monoclinic ZnIn₂Te₂S₂ [C2, No. 5] was studied in r2SCAN+rVV10, where its principal component of the electric field gradient at the sulfur site equals -9.62 ×10²¹ V/m², its sulfur electric field gradient (EFG) asymmetry parameter equals 0.27, its absolute value of eQV_zz/h at the sulfur nucleus equals 16.1 MHz and its highest NQR transition frequency for S equals 8.17 MHz.
trigonal Pt₂Zn₂Ga [P-3m1, No. 164] was studied in r2SCAN meta-GGA, where its principal component of the electric field gradient at the zinc site equals -4.60 ×10²¹ V/m², its zinc electric field gradient (EFG) asymmetry parameter equals 0.00, its absolute value of eQV_zz/h at the zinc nucleus equals 13.6 MHz, its highest NQR transition frequency for Zn equals 4.07 MHz, its principal component of the electric field gradient at the gallium site equals 10.8 ×10²¹ V/m² and its gallium electric field gradient (EFG) asymmetry parameter equals 0.00.
orthorhombic CaAuZn₄ [Cmcm, No. 63] was studied in r2SCAN meta-GGA, where its principal component of the electric field gradient at the calcium site equals 1.95 ×10²¹ V/m², its calcium electric field gradient (EFG) asymmetry parameter equals 0.72, its absolute value of eQV_zz/h at the calcium nucleus equals 1.92 MHz and its highest NQR transition frequency for Ca equals 0.389 MHz.
Within r2SCAN meta-GGA, orthorhombic Zr₂NbAl [Cmcm, No. 63] is found to have a principal component of the electric field gradient at the zirconium site of 3.93 ×10²¹ V/m², a zirconium electric field gradient (EFG) asymmetry parameter of 0.28, an absolute value of eQV_zz/h at the zirconium nucleus of 16.7 MHz, a highest NQR transition frequency for Zr of 4.94 MHz, a principal component of the electric field gradient at the niobium site of -2.27 ×10²¹ V/m² and a niobium electric field gradient (EFG) asymmetry parameter of 0.34.
monoclinic Sr₂CePtO₆ [C2/m, No. 12] was studied in r2SCAN meta-GGA, where its principal component of the electric field gradient at the strontium site equals -4.08 ×10²¹ V/m², its strontium electric field gradient (EFG) asymmetry parameter equals 0.59, its absolute value of eQV_zz/h at the strontium nucleus equals 30.1 MHz, its highest NQR transition frequency for Sr equals 4.87 MHz, its principal component of the electric field gradient at the cerium site equals -3.55 ×10²¹ V/m² and its cerium electric field gradient (EFG) asymmetry parameter equals 0.40.
Within r2SCAN meta-GGA, monoclinic Y₂Ag₃SbSe₆ [C2/m, No. 12] is found to have a principal component of the electric field gradient at the yttrium site of 1.75 ×10²¹ V/m², an yttrium electric field gradient (EFG) asymmetry parameter of 0.05, a principal component of the electric field gradient at the antimony site of 2.47 ×10²¹ V/m², an antimony electric field gradient (EFG) asymmetry parameter of 0.77, an absolute value of eQV_zz/h at the antimony nucleus of 32.4 MHz and a highest NQR transition frequency for Sb of 8.91 MHz.
Within r2SCAN meta-GGA, tetragonal CrMn₂Co [P4/mmm, No. 123] is found to have a principal component of the electric field gradient at the chromium site of -0.85 ×10²¹ V/m², a chromium electric field gradient (EFG) asymmetry parameter of 0.00, an absolute value of eQV_zz/h at the chromium nucleus of 3.08 MHz, a highest NQR transition frequency for Cr of 1.54 MHz, a principal component of the electric field gradient at the manganese site of -0.61 ×10²¹ V/m² and a manganese electric field gradient (EFG) asymmetry parameter of 0.00.
Within r2SCAN meta-GGA, Sc2RhSi3 [Cm] is found to have a principal component of the electric field gradient at the rhodium site of 3.66 ×10²¹ V/m² and a rhodium electric field gradient (EFG) asymmetry parameter of 0.96.
trigonal FrSb(AsO₄)₂ [P-3, No. 147] was studied in r2SCAN meta-GGA, where its principal component of the electric field gradient at the arsenic site equals -12.8 ×10²¹ V/m², its arsenic electric field gradient (EFG) asymmetry parameter equals 0.00, its absolute value of eQV_zz/h at the arsenic nucleus equals 96.6 MHz and its highest NQR transition frequency for As equals 48.3 MHz.
Within r2SCAN+rVV10, trigonal ThP₂O₆F₂ [P-3m1, No. 164] is found to have a principal component of the electric field gradient at the oxygen site of 9.08 ×10²¹ V/m², an oxygen electric field gradient (EFG) asymmetry parameter of 0.17, an absolute value of eQV_zz/h at the oxygen nucleus of 5.62 MHz, a highest NQR transition frequency for O of 1.68 MHz, a principal component of the electric field gradient at the fluorine site of 17.3 ×10²¹ V/m² and a fluorine electric field gradient (EFG) asymmetry parameter of 0.00.
Within r2SCAN meta-GGA, monoclinic RhPt₂Zn₆ [C2/m, No. 12] is found to have a principal component of the electric field gradient at the rhodium site of 5.91 ×10²¹ V/m² and a rhodium electric field gradient (EFG) asymmetry parameter of 0.21.
orthorhombic Co₆ZnIn₅ [Cmmm, No. 65] was studied in r2SCAN meta-GGA, where its principal component of the electric field gradient at the zinc site equals 0.69 ×10²¹ V/m², its zinc electric field gradient (EFG) asymmetry parameter equals 0.51, its absolute value of eQV_zz/h at the zinc nucleus equals 2.02 MHz and its highest NQR transition frequency for Zn equals 0.579 MHz.
C12H16Cu3N16O2 [C2/m] was studied in r2SCAN+rVV10, where its principal component of the electric field gradient at the oxygen site equals -19.4 ×10²¹ V/m², its oxygen electric field gradient (EFG) asymmetry parameter equals 0.75, its absolute value of eQV_zz/h at the oxygen nucleus equals 12.0 MHz and its highest NQR transition frequency for O equals 3.30 MHz.
orthorhombic CsLiY₂S₄ [Cmcm, No. 63] was studied in r2SCAN+rVV10, where its principal component of the electric field gradient at the cesium site equals -4.82 ×10²¹ V/m², its cesium electric field gradient (EFG) asymmetry parameter equals 0.70, its absolute value of eQV_zz/h at the cesium nucleus equals 0.399 MHz, its highest NQR transition frequency for Cs equals 0.081 MHz, its principal component of the electric field gradient at the lithium site equals -0.086 ×10²¹ V/m² and its lithium electric field gradient (EFG) asymmetry parameter equals 0.18.
Within r2SCAN meta-GGA, orthorhombic Ca₈In₂Al [Immm, No. 71] is found to have a principal component of the electric field gradient at the indium site of -5.63 ×10²¹ V/m², an indium electric field gradient (EFG) asymmetry parameter of 0.38, an absolute value of eQV_zz/h at the indium nucleus of 105 MHz, a highest NQR transition frequency for In of 17.3 MHz, a principal component of the electric field gradient at the aluminum site of -1.19 ×10²¹ V/m² and an aluminum electric field gradient (EFG) asymmetry parameter of 0.72.
Within r2SCAN+rVV10, orthorhombic La₅BiSe₄ [Immm, No. 71] is found to have a principal component of the electric field gradient at the bismuth site of -6.01 ×10²¹ V/m², a bismuth electric field gradient (EFG) asymmetry parameter of 0.21, an absolute value of eQV_zz/h at the bismuth nucleus of 61.3 MHz and a highest NQR transition frequency for Bi of 10.2 MHz.
Within r2SCAN meta-GGA, orthorhombic SrAgGa₂ [Cmcm, No. 63] is found to have a principal component of the electric field gradient at the strontium site of 1.99 ×10²¹ V/m², a strontium electric field gradient (EFG) asymmetry parameter of 0.58, an absolute value of eQV_zz/h at the strontium nucleus of 14.7 MHz, a highest NQR transition frequency for Sr of 2.38 MHz, a principal component of the electric field gradient at the silver site of -5.34 ×10²¹ V/m² and a silver electric field gradient (EFG) asymmetry parameter of 0.89.
monoclinic Na₃Pa₂NbN₆ [C2/m, No. 12] was studied in r2SCAN meta-GGA, where its principal component of the electric field gradient at the protactinium site equals 66.0 ×10²¹ V/m², its protactinium electric field gradient (EFG) asymmetry parameter equals 0.02, its principal component of the electric field gradient at the niobium site equals 7.01 ×10²¹ V/m², its niobium electric field gradient (EFG) asymmetry parameter equals 0.00, its absolute value of eQV_zz/h at the niobium nucleus equals 54.2 MHz and its highest NQR transition frequency for Nb equals 9.04 MHz.
BiSc6Se2S3 [C2/m] was studied in r2SCAN meta-GGA, where its principal component of the electric field gradient at the bismuth site equals 13.9 ×10²¹ V/m², its bismuth electric field gradient (EFG) asymmetry parameter equals 0.26, its absolute value of eQV_zz/h at the bismuth nucleus equals 142 MHz, its highest NQR transition frequency for Bi equals 23.5 MHz, its principal component of the electric field gradient at the selenium site equals 4.22 ×10²¹ V/m² and its selenium electric field gradient (EFG) asymmetry parameter equals 0.17.
tetragonal ordered Hf₀.₅Zr₀.₅Al₃ [I4mm, No. 107] was studied in r2SCAN meta-GGA, where its principal component of the electric field gradient at the hafnium site equals -6.02 ×10²¹ V/m², its hafnium electric field gradient (EFG) asymmetry parameter equals 0.00, its absolute value of eQV_zz/h at the hafnium nucleus equals 491 MHz, its highest NQR transition frequency for Hf equals 105 MHz, its principal component of the electric field gradient at the zirconium site equals -1.38 ×10²¹ V/m² and its zirconium electric field gradient (EFG) asymmetry parameter equals 0.00.
Within r2SCAN meta-GGA, rhombohedral Mn₃TiSe₆ [R3, No. 146] is found to have a principal component of the electric field gradient at the titanium site of 0.90 ×10²¹ V/m², a titanium electric field gradient (EFG) asymmetry parameter of 0.00, an absolute value of eQV_zz/h at the titanium nucleus of 5.36 MHz and a highest NQR transition frequency for Ti of 1.15 MHz.
tetragonal TiRuIr₂ [P4/mmm, No. 123] was studied in r2SCAN meta-GGA, where its principal component of the electric field gradient at the titanium site equals -0.18 ×10²¹ V/m², its titanium electric field gradient (EFG) asymmetry parameter equals 0.00, its absolute value of eQV_zz/h at the titanium nucleus equals 1.05 MHz, its highest NQR transition frequency for Ti equals 0.224 MHz and its ruthenium electric field gradient (EFG) asymmetry parameter equals 0.00.
Within r2SCAN meta-GGA, tetragonal CaPd₂Al₂ [I4/mmm, No. 139] is found to have a principal component of the electric field gradient at the calcium site of 2.19 ×10²¹ V/m², a calcium electric field gradient (EFG) asymmetry parameter of 0.00, an absolute value of eQV_zz/h at the calcium nucleus of 2.16 MHz, a highest NQR transition frequency for Ca of 0.463 MHz, a principal component of the electric field gradient at the palladium site of -3.54 ×10²¹ V/m² and a palladium electric field gradient (EFG) asymmetry parameter of 0.00.
Within r2SCAN meta-GGA, La2Ir4Ga3Sn [P-4m2] is found to have a principal component of the electric field gradient at the lanthanum site of 3.12 ×10²¹ V/m², a lanthanum electric field gradient (EFG) asymmetry parameter of 0.15, an absolute value of eQV_zz/h at the lanthanum nucleus of 15.5 MHz, a highest NQR transition frequency for La of 3.32 MHz, a principal component of the electric field gradient at the tin site of -6.13 ×10²¹ V/m² and a tin electric field gradient (EFG) asymmetry parameter of 0.00.
Within r2SCAN meta-GGA, orthorhombic Pd₆Cu₅Ag [Cmmm, No. 65] is found to have a principal component of the electric field gradient at the silver site of -1.69 ×10²¹ V/m² and a silver electric field gradient (EFG) asymmetry parameter of 0.45.
Within r2SCAN meta-GGA, orthorhombic CaMnOS [Cmc2₁, No. 36] is found to have a principal component of the electric field gradient at the sulfur site of -2.02 ×10²¹ V/m², a sulfur electric field gradient (EFG) asymmetry parameter of 0.09, an absolute value of eQV_zz/h at the sulfur nucleus of 3.40 MHz and a highest NQR transition frequency for S of 1.70 MHz.
Within r2SCAN meta-GGA, rhombohedral AgGa₆Al₁₂ [R-3, No. 148] is found to have a principal component of the electric field gradient at the silver site of -0.37 ×10²¹ V/m², a silver electric field gradient (EFG) asymmetry parameter of 0.00, a principal component of the electric field gradient at the gallium site of -4.27 ×10²¹ V/m², a gallium electric field gradient (EFG) asymmetry parameter of 0.81, an absolute value of eQV_zz/h at the gallium nucleus of 17.6 MHz and a highest NQR transition frequency for Ga of 9.73 MHz.
Within r2SCAN meta-GGA, rhombohedral Ca₂Ni₆GeC [R-3m, No. 166] is found to have a principal component of the electric field gradient at the carbon site of 0.28 ×10²¹ V/m² and a carbon electric field gradient (EFG) asymmetry parameter of 0.00.
monoclinic Na₃H₂F [C2/c, No. 15] was studied in r2SCAN meta-GGA, where its principal component of the electric field gradient at the fluorine site equals -0.105 ×10²¹ V/m² and its fluorine electric field gradient (EFG) asymmetry parameter equals 0.66.
Within r2SCAN+rVV10, monoclinic Tl₃Bi₂ScS₆ [C2/m, No. 12] is found to have a principal component of the electric field gradient at the bismuth site of -0.82 ×10²¹ V/m², a bismuth electric field gradient (EFG) asymmetry parameter of 0.60, an absolute value of eQV_zz/h at the bismuth nucleus of 8.38 MHz, a highest NQR transition frequency for Bi of 1.36 MHz, a principal component of the electric field gradient at the scandium site of 0.57 ×10²¹ V/m² and a scandium electric field gradient (EFG) asymmetry parameter of 0.70.
Within r2SCAN meta-GGA, tetragonal V₂Fe₂Au [P4/mbm, No. 127] is found to have a principal component of the electric field gradient at the vanadium site of 3.88 ×10²¹ V/m², a vanadium electric field gradient (EFG) asymmetry parameter of 0.34, an absolute value of eQV_zz/h at the vanadium nucleus of 4.88 MHz, a highest NQR transition frequency for V of 1.03 MHz and an iron electric field gradient (EFG) asymmetry parameter of 1.
Within r2SCAN+rVV10, triclinic RbAg₂IrCl₈ [P-1, No. 2] is found to have a principal component of the electric field gradient at the rubidium site of -2.89 ×10²¹ V/m², a rubidium electric field gradient (EFG) asymmetry parameter of 0.36, an absolute value of eQV_zz/h at the rubidium nucleus of 9.34 MHz and a highest NQR transition frequency for Rb of 4.77 MHz.